First-principles data

We ran optB88-vdW on sulfur trioxide (P2<sub>1</sub>/c) (applied [001]–[010] shear of +6.75%) and found that its electron effective mass is 1.36 electron masses.